AlYAs2 (No. 31)
functional: r2SCAN+rVV10
unit cell volume (80 atoms): 1897 Å³